DFT results

Task: estimate the r2SCAN result for AlGeRhRu in #216.
Answer: energy above hull 99 meV/atom, cohesive energy 5.43 eV/atom, states at Fermi level 0.27 per eV per atom, unenhanced Sommerfeld coefficient 2.52 mJ/(mol K²) and density 9.40 g/cm³

Task: estimate the r2SCAN+rVV10 result for AmAuCsSe3 in #63.
Answer: energy above hull 35 meV/atom, cohesive energy 3.76 eV/atom, states at Fermi level 0.39 per eV per atom, unenhanced Sommerfeld coefficient 5.46 mJ/(mol K²), density 7.54 g/cm³ and formation energy with spin-orbit coupling -1.230 eV/atom

Q: What does r2SCAN give for Sb4TiZr3 in #146?
A: The energy above hull is 34 meV/atom, the cohesive energy is 4.71 eV/atom, the states at Fermi level is 0.47 per eV per atom, the unenhanced Sommerfeld coefficient is 8.80 mJ/(mol K²), the density is 7.59 g/cm³ and the formation energy with spin-orbit coupling is -0.718 eV/atom.

Task: estimate the r2SCAN result for NbVW in P4/nmm.
Answer: energy above hull 79 meV/atom, cohesive energy 6.36 eV/atom, states at Fermi level 1.07 per eV per atom, unenhanced Sommerfeld coefficient 7.56 mJ/(mol K²), density 11.57 g/cm³ and formation energy with spin-orbit coupling 0.007 eV/atom

Task: estimate the r2SCAN result for Fe2Al in I41/amd.
Answer: energy above hull 48 meV/atom, cohesive energy 4.49 eV/atom, states at Fermi level 0.47 per eV per atom, unenhanced Sommerfeld coefficient 3.33 mJ/(mol K²) and density 6.16 g/cm³

Q: What does r2SCAN give for Al4Au8Sr in #139?
A: The energy above hull is 26 meV/atom, the cohesive energy is 3.81 eV/atom, the states at Fermi level is 0.33 per eV per atom, the unenhanced Sommerfeld coefficient is 10.3 mJ/(mol K²), the density is 12.57 g/cm³ and the formation energy with spin-orbit coupling is -0.473 eV/atom.

Q: What does r2SCAN give for Au7Bi2Ga2Mg in #12?
A: The energy above hull is 74 meV/atom, the cohesive energy is 3.14 eV/atom, the states at Fermi level is 0.39 per eV per atom, the unenhanced Sommerfeld coefficient is 11.2 mJ/(mol K²), the density is 12.94 g/cm³ and the formation energy with spin-orbit coupling is -0.145 eV/atom.

Task: estimate the r2SCAN result for La2NiAl10 in I4/mmm.
Answer: energy above hull 5 meV/atom, cohesive energy 4.15 eV/atom, states at Fermi level 0.26 per eV per atom, unenhanced Sommerfeld coefficient 7.9 mJ/(mol K²) and density 3.95 g/cm³

Task: estimate the r2SCAN result for Sr2NiCu3Sb4 in P-4m2.
Answer: energy above hull 67 meV/atom, cohesive energy 3.50 eV/atom, states at Fermi level 0.42 per eV per atom, unenhanced Sommerfeld coefficient 10.0 mJ/(mol K²), density 6.88 g/cm³ and formation energy with spin-orbit coupling -0.490 eV/atom

Q: What does r2SCAN give for Co2Ge3Y2 in #63?
A: The energy above hull is 53 meV/atom, the cohesive energy is 4.81 eV/atom, the states at Fermi level is 0.29 per eV per atom, the unenhanced Sommerfeld coefficient is 4.69 mJ/(mol K²) and the density is 6.85 g/cm³.

Q: What does r2SCAN give for As4CuNi3Y2 in #115?
A: The energy above hull is 80 meV/atom, the cohesive energy is 4.55 eV/atom, the states at Fermi level is 0.34 per eV per atom, the unenhanced Sommerfeld coefficient is 8.0 mJ/(mol K²) and the density is 7.37 g/cm³.

Task: estimate the r2SCAN result for AgCu3 in #47.
Answer: energy above hull 90 meV/atom, cohesive energy 3.55 eV/atom, states at Fermi level 0.28 per eV per atom, unenhanced Sommerfeld coefficient 2.60 mJ/(mol K²) and density 9.56 g/cm³

Q: What does r2SCAN+rVV10 give for Sc2AsI2 in P-3m1?
A: The energy above hull is 0.0 meV/atom, the cohesive energy is 4.41 eV/atom, the states at Fermi level is 0.34 per eV per atom, the unenhanced Sommerfeld coefficient is 4.00 mJ/(mol K²), the density is 5.03 g/cm³ and the formation energy with spin-orbit coupling is -1.519 eV/atom.

Task: estimate the r2SCAN result for WRuIr2 in Cmcm.
Answer: energy above hull 0.0 meV/atom, cohesive energy 7.49 eV/atom, states at Fermi level 0.39 per eV per atom, unenhanced Sommerfeld coefficient 3.68 mJ/(mol K²), density 19.47 g/cm³ and formation energy with spin-orbit coupling -0.355 eV/atom

Task: estimate the r2SCAN result for Co2IrNi3 in #65.
Answer: energy above hull 15 meV/atom, cohesive energy 5.10 eV/atom, states at Fermi level 0.58 per eV per atom, unenhanced Sommerfeld coefficient 8.22 mJ/(mol K²), density 11.79 g/cm³ and formation energy with spin-orbit coupling -0.011 eV/atom

Task: estimate the r2SCAN result for Al2SnY5 in #140.
Answer: energy above hull 0.0 meV/atom, cohesive energy 4.42 eV/atom, states at Fermi level 0.62 per eV per atom, unenhanced Sommerfeld coefficient 11.68 mJ/(mol K²), density 4.67 g/cm³ and formation energy with spin-orbit coupling -0.542 eV/atom

Task: estimate the r2SCAN result for PdSc3Zn2 in #164.
Answer: energy above hull 6 meV/atom, cohesive energy 3.76 eV/atom, states at Fermi level 0.63 per eV per atom, unenhanced Sommerfeld coefficient 8.94 mJ/(mol K²) and density 5.64 g/cm³

Task: estimate the r2SCAN result for C2Cr3 in #167.
Answer: energy above hull 51 meV/atom, cohesive energy 5.09 eV/atom, states at Fermi level 0.57 per eV per atom, unenhanced Sommerfeld coefficient 6.70 mJ/(mol K²) and density 6.11 g/cm³
In the lab, C2Cr3 (Pnma) shows a cohesive energy of 5.59 eV per atom (from measured formation heat and elemental cohesive energies) and a density of 6.7 g/cm³ (298 K).

Q: What does r2SCAN give for Co3Mn4Ni in #139?
A: The energy above hull is 48 meV/atom, the cohesive energy is 4.15 eV/atom, the states at Fermi level is 0.78 per eV per atom, the unenhanced Sommerfeld coefficient is 14.72 mJ/(mol K²) and the density is 8.07 g/cm³.

Q: What does r2SCAN give for Ni2CuZn8 in C2/m?
A: The energy above hull is 57 meV/atom, the cohesive energy is 2.40 eV/atom, the states at Fermi level is 0.31 per eV per atom, the unenhanced Sommerfeld coefficient is 8.0 mJ/(mol K²) and the density is 8.32 g/cm³.

Q: What does r2SCAN give for Ca2Cu3P4 in #72?
A: The energy above hull is 0.0 meV/atom, the cohesive energy is 4.00 eV/atom, the states at Fermi level is 0.19 per eV per atom, the unenhanced Sommerfeld coefficient is 4.14 mJ/(mol K²) and the density is 4.36 g/cm³.

Q: What does r2SCAN give for NpOs2Si2 in #139?
A: The energy above hull is 0.0 meV/atom, the cohesive energy is 6.69 eV/atom, the states at Fermi level is 0.48 per eV per atom, the unenhanced Sommerfeld coefficient is 5.65 mJ/(mol K²), the density is 13.23 g/cm³ and the formation energy with spin-orbit coupling is -0.681 eV/atom.

Q: What does r2SCAN give for Sc2Pd2Bi in P4/mbm?
A: The energy above hull is 91 meV/atom, the cohesive energy is 4.53 eV/atom, the states at Fermi level is 0.56 per eV per atom, the unenhanced Sommerfeld coefficient is 6.55 mJ/(mol K²), the density is 8.59 g/cm³ and the formation energy with spin-orbit coupling is -0.789 eV/atom.

Task: estimate the r2SCAN result for Cu2Pd9Sn in #123.
Answer: energy above hull 31 meV/atom, cohesive energy 4.19 eV/atom, states at Fermi level 0.86 per eV per atom, unenhanced Sommerfeld coefficient 24.2 mJ/(mol K²), density 11.28 g/cm³ and formation energy with spin-orbit coupling -0.190 eV/atom

Q: What does r2SCAN give for MgPd9Te2 in P4/mmm?
A: The energy above hull is 88 meV/atom, the cohesive energy is 3.88 eV/atom, the states at Fermi level is 0.68 per eV per atom, the unenhanced Sommerfeld coefficient is 19.3 mJ/(mol K²), the density is 10.57 g/cm³ and the formation energy with spin-orbit coupling is -0.274 eV/atom.

Task: estimate the r2SCAN+U result for PbCuOsO5 in C2/c.
Answer: energy above hull 49 meV/atom, states at Fermi level 0.06 per eV per atom, unenhanced Sommerfeld coefficient 1.12 mJ/(mol K²), density 8.27 g/cm³ and formation energy with spin-orbit coupling -1.089 eV/atom

Task: estimate the r2SCAN+U result for Ba3Nb2O9Pu in #164.
Answer: energy above hull 21 meV/atom, states at Fermi level 0.20 per eV per atom, unenhanced Sommerfeld coefficient 6.9 mJ/(mol K²), density 7.20 g/cm³ and states at Fermi level with spin-orbit coupling 0.20 per eV per atom

Task: estimate the r2SCAN result for Ta6W5Fe in Immm.
Answer: energy above hull 39 meV/atom, cohesive energy 7.75 eV/atom, states at Fermi level 0.53 per eV per atom, unenhanced Sommerfeld coefficient 14.9 mJ/(mol K²), density 17.34 g/cm³ and formation energy with spin-orbit coupling -0.065 eV/atom

Task: estimate the r2SCAN result for La2Ni3P4Rh in #115.
Answer: energy above hull 35 meV/atom, cohesive energy 5.17 eV/atom, states at Fermi level 0.33 per eV per atom, unenhanced Sommerfeld coefficient 7.7 mJ/(mol K²) and density 7.13 g/cm³

Q: What does r2SCAN give for NiP2Zr2 in #194?
A: The energy above hull is 0.0 meV/atom, the cohesive energy is 5.98 eV/atom, the states at Fermi level is 0.15 per eV per atom, the unenhanced Sommerfeld coefficient is 1.80 mJ/(mol K²) and the density is 6.27 g/cm³.

Q: What does r2SCAN give for PdRhSb4 in #14?
A: The energy above hull is 63 meV/atom, the cohesive energy is 3.66 eV/atom, the states at Fermi level is 0.48 per eV per atom, the unenhanced Sommerfeld coefficient is 6.78 mJ/(mol K²), the density is 8.50 g/cm³ and the formation energy with spin-orbit coupling is -0.372 eV/atom.

Task: estimate the r2SCAN result for VRhIrGa in I-4m2.
Answer: energy above hull 68 meV/atom, cohesive energy 5.62 eV/atom, states at Fermi level 0.54 per eV per atom, unenhanced Sommerfeld coefficient 5.12 mJ/(mol K²), density 12.6 g/cm³ and formation energy with spin-orbit coupling -0.591 eV/atom